DFT results

r²SCAN+rVV10 run on intermetallic MgZnBi (space group C2/m, monoclinic) finished: volume-specific absorption cross-section σ_abs/V of a small sphere in H₂O (400–700 nm) = 11 μm²/μm³, volume-specific absorption cross-section σ_abs/V of a small sphere in H₂O (700–1350 nm) = 2.9 μm²/μm³
DFT (r2SCAN) run on intermetallic Y2Zn5Al (space group Cmcm, orthorhombic) finished: volume-specific absorption cross-section σ_abs/V of a small sphere in H₂O (400–700 nm) = 19 μm²/μm³, volume-specific absorption cross-section σ_abs/V of a small sphere in H₂O (700–1350 nm) = 5.5 μm²/μm³
r²SCAN+rVV10 run on ClSeZr (space group Pmmn, orthorhombic) finished: volume-specific absorption cross-section σ_abs/V of a small sphere in H₂O (400–700 nm) = 17 μm²/μm³, volume-specific absorption cross-section σ_abs/V of a small sphere in H₂O (700–1350 nm) = 11 μm²/μm³
DFT (r2SCAN) run on intermetallic Ni3PtGa4 (space group R3, rhombohedral) finished: volume-specific absorption cross-section σ_abs/V of a small sphere in H₂O (400–700 nm) = 13 μm²/μm³, volume-specific absorption cross-section σ_abs/V of a small sphere in H₂O (700–1350 nm) = 4.7 μm²/μm³
DFT (r2SCAN) run on intermetallic W2IrPt (space group Pmm2, orthorhombic) finished: volume-specific absorption cross-section σ_abs/V of a small sphere in H₂O (400–700 nm) = 7.9 μm²/μm³, volume-specific absorption cross-section σ_abs/V of a small sphere in H₂O (700–1350 nm) = 4.8 μm²/μm³
DFT (r2SCAN) run on GeSeU (space group I4/mmm, tetragonal) finished: volume-specific absorption cross-section σ_abs/V of a small sphere in H₂O (400–700 nm) = 15 μm²/μm³, volume-specific absorption cross-section σ_abs/V of a small sphere in H₂O (700–1350 nm) = 5.9 μm²/μm³
DFT (r2SCAN) run on intermetallic BaPt2AlSn (space group P2_1/m, monoclinic) finished: volume-specific absorption cross-section σ_abs/V of a small sphere in H₂O (400–700 nm) = 27 μm²/μm³, volume-specific absorption cross-section σ_abs/V of a small sphere in H₂O (700–1350 nm) = 5.5 μm²/μm³
DFT (r2SCAN) run on palladium indium germanide PdInGe (space group F-43m, cubic) finished: volume-specific absorption cross-section σ_abs/V of a small sphere in H₂O (400–700 nm) = 11 μm²/μm³, volume-specific absorption cross-section σ_abs/V of a small sphere in H₂O (700–1350 nm) = 6.8 μm²/μm³
DFT (r2SCAN) run on AuC2Sc4Si (space group P-6m2, hexagonal) finished: volume-specific absorption cross-section σ_abs/V of a small sphere in H₂O (400–700 nm) = 17 μm²/μm³, volume-specific absorption cross-section σ_abs/V of a small sphere in H₂O (700–1350 nm) = 5.2 μm²/μm³
DFT (r2SCAN) run on HfPS (space group Immm, orthorhombic) finished: volume-specific absorption cross-section σ_abs/V of a small sphere in H₂O (400–700 nm) = 4.9 μm²/μm³, volume-specific absorption cross-section σ_abs/V of a small sphere in H₂O (700–1350 nm) = 6.4 μm²/μm³
DFT (r2SCAN) run on intermetallic Ca3In (space group P6_3/mmc, hexagonal) finished: volume-specific absorption cross-section σ_abs/V of a small sphere in H₂O (400–700 nm) = 30 μm²/μm³, volume-specific absorption cross-section σ_abs/V of a small sphere in H₂O (700–1350 nm) = 4.9 μm²/μm³
DFT (r2SCAN) run on Nb5GeB2 (space group I4/mcm) finished: volume-specific absorption cross-section σ_abs/V of a small sphere in H₂O (400–700 nm) = 12 μm²/μm³, volume-specific absorption cross-section σ_abs/V of a small sphere in H₂O (700–1350 nm) = 4.2 μm²/μm³